Within DFT-r2SCAN, Al2Os in I4/mmm, tetragonal is found to have a modulus of elasticity in shear of 157 GPa, a Young's modulus of 376 GPa, a Poisson's ratio ν of 0.20, a ρ of 9.79 g/cm3, a bulk modulus −V(∂P/∂V) of 206 GPa and a universal anisotropy index A^U of 0.33. Within DFT-r2SCAN, B3GdO6 in C2/c, monoclinic is found to have a modulus of elasticity in shear of 45 GPa and a Young's modulus of 121 GPa. Measurements on Ag4P2S7 (C2/c) find a density of 4.36 g/cm³ (monoclinic, X-ray density, X-ray diffraction). Within DFT-r2SCAN, Ag4P2S7 in C2/c, monoclinic is found to have a modulus of elasticity in shear of 14.5 GPa, a Young's modulus of 38.2 GPa, a Poisson's ratio ν of 0.32, a ρ of 4.28 g/cm3, a bulk modulus −V(∂P/∂V) of 33.1 GPa and a universal anisotropy index A^U of 0.58. Y2MgVO6 in C2/m was studied in r2SCAN+U, where its modulus of elasticity in shear equals 76.5 GPa, its Young's modulus equals 198 GPa, its Poisson's ratio ν equals 0.29, its ρ equals 5.19 g/cm3, its bulk modulus −V(∂P/∂V) equals 155 GPa and its universal anisotropy index A^U equals 0.51.